Tl2U2O7 (Imma), N on O's site | the study of a defect in DD-RSH-CAM (on r²SCAN's structures) | E$_{C}$ − E$_{D}$ (DD-RSH-CAM) 2.15 eV | defect acceptor ionization energy E$_{A}$ − E$_{V}$ from DD-RSH-CAM 2.21 eV | DD-RSH-CAM depth of the defect's deepest level from the nearer band edge 2.15 eV